{"formula": "Sr2Ru3O8", "sg": "C2/m", "case": "(111) surface", "xc": "RPBE", "hydrogen adsorption energy calculated with the RPBE functional [eV]": -0.78}
{"formula": "CrPt4Ga2", "sg": "Pnma", "case": "(001) surface", "xc": "RPBE", "hydrogen adsorption energy calculated with the RPBE functional [eV]": -0.22, "ΔE_ads(OH) at the RPBE level [eV]": 0.44, "RPBE adsorption energy of H relative to that of OH [eV]": -0.66}
{"formula": "Ag2In8As7Te3", "sg": "C2", "case": "(010) face, slab: large", "xc": "RPBE", "hydrogen adsorption energy calculated with the RPBE functional [eV]": -0.48, "chlorine adsorption energy calculated with the RPBE functional [eV]": -0.35, "RPBE adsorption energy difference E_ads(H) − E_ads(Cl) [eV]": -0.14}